Calculated properties

formula & space group & system & functional & remark & result \\
\hline
SrScPt & P4/nmm & - & r2SCAN & - & formation energy -0.89 eV/atom \\
stannite-type Ag2FeSnS4 & - & - & GW (G₀W₀@r2SCAN) & - & calculated least direct gap 0.84 eV; calculated band gap with spin-orbit coupling 0.59 eV; quasiparticle weight at valence top 0.61; quasiparticle weight at conduction bottom 0.73 \\
Na3SbO4 & P2/c & - & r2SCAN & - & mean Bader charge (Na) 0.87 e; mean Bader charge (Sb) 2.94 e; mean Bader charge (O) -1.38 e \\
Ba2GeSe4 & P21/m & - & HSE06 & - & calculated widest gap near the Fermi level 2.424 eV; calculated gap between filled and empty levels 2.424 eV \\
NbCo4Ga3 & R-3m & - & r2SCAN & - & colour CIELAB (L*) 77; colour CIELAB (a*) 1; colour CIELAB (b*) -4; colour CIELAB (C*) 4 \\
Fe3SnGe & R-3m & - & r2SCAN & - & rms displacement along one axis at 0 K (Fe) 0.042 Å; rms displacement along one axis at 0 K (Sn) 0.036 Å; rms displacement along one axis at 0 K (Ge) 0.041 Å \\
C10H4CuN5O2 & P-1 & - & r2SCAN+rVV10 & - & mean electron effective mass 2.40 m_e \\
SbSiSe3 & R-3 & - & r2SCAN+SOC & The undoped crystal's own electrons and holes change the coefficient by 10 μV/K or more up to 10¹⁹ per cm³ at 900 K, and the second set's often at heavier doping and lower temperature too. Those values hang on the gap, and on giving electrons and holes the same relaxation time. r2SCAN usually makes a gap too narrow. HSE06 gives these bands a gap of 0.89 eV & undoped conductivity over relaxation time (600 K) 0.0052 ×10¹⁸ per Ω m s; undoped conductivity over relaxation time (900 K) 0.085 ×10¹⁸ per Ω m s \\
Mg2In2Sn3 & Cmmm & - & r2SCAN & - & electrons per atom (filled shells, Sn 5p) 2.6; band centre from the Fermi level (filled shells, Sn 5p) -3.25 eV \\
Al4N3Sb & Pm & - & PET-OMat-S (machine-learned potential) & - & volume 15.4 Å³/atom \\
PtV on top of a-HfSiO4 & - & - & r2SCAN & a learned potential made the glass & work function of the parted electrode 4.348 eV; unrelaxed work of separation 1.391 J/m² \\
Ti13Fe2 & P-1 & - & r2SCAN & - & nearest neighbours (Ti–Fe) 2.33 Å; nearest neighbours (Ti–Ti) 2.64 Å \\
SnGe3S2Se6 & Pm & - & rVV10 & - & lowest optical phonon at the zone centre (negative if imaginary) 23.72 cm⁻¹ \\
FeCo3Al2 & P4/mmm & - & r2SCAN & - & resistivity times mean free path along worst axis 17.2 ×10⁻¹⁶ Ω m²; spin polarisation of current 74 % \\
HfZr3Au2 & P4mm & - & PBEsol & - & volume 20.3 Å³/atom \\
BaCaGaF7 & P2/c & (111)-oriented surface, outermost layer 4 F, subsurface 3 F, from the bulk band edges & HSE06 & - & surface ionization energy 9.87 eV \\
Li4UO5 & I4/m & Vac_U & r2SCAN with HSE06 band edges & - & transition level above valence band (+1/0) 1.57 eV; transition level below conduction band (+1/0) 2.46 eV; transition level above valence band (0/-1) 1.89 eV; transition level below conduction band (0/-1) 2.14 eV \\
FePbTeO6 & P-31m & - & LDA & - & density of states within about 0.4 eV of the Fermi level 0.334 states/eV per atom; spin polarisation near the Fermi level -63.76 %; largest spin moment on one atom 1.767 μB \\
Sr2Cu3O5 & Cmmm & - & r2SCAN & - & largest atomic moment 0.50 μB; magnetisation 0.00 T \\
GaAlBSb3 & C2221 & - & r2SCAN & - & formation energy 0.03 eV/atom \\
Cu2CdSiSe2S2 & C2 & Mg on Cu's site & r2SCAN with HSE06 band edges & - & transition level above valence band (+1/0) 1.84 eV; transition level below conduction band (+1/0) 0.02 eV \\
HfZr3Si2 & Fmm2 & - & r2SCAN & - & mean Bader charge (Hf) 0.59 e; mean Bader charge (Zr) 0.91 e; mean Bader charge (Si) -1.66 e \\
GeTeSe & P21/m & at 600 K & r2SCAN+rVV10 & - & lattice thermal conductivity within one 100 nm grain (a) 0.35 W/(m K); lattice thermal conductivity within one 100 nm grain (b) 1.2 W/(m K); lattice thermal conductivity within one 100 nm grain (c) 0.40 W/(m K) \\
Fe(110) on ZnGa2O4(001) (spinel structure) & - & - & r2SCAN+rVV10 & this method failed a lab check: a work of adhesion's change between two substrates & work of separation 1.73 J/m²; work of adhesion (at most twice the metal's surface energy) 1.73 J/m²; contact angle 113 degrees \\